Calculated properties

We ran r2SCAN+rVV10 on P63/mmc Zr(10-10) on P-1 HfZrO4(101) [baddeleyite (-101)] and found that its shortest distance across is 2.13 Å and its interface dipole is 0.95 eV.